ZnMnSiO4 (Cmcm) / r²SCAN+U / mean spins with what they induce (Mn): 5 μB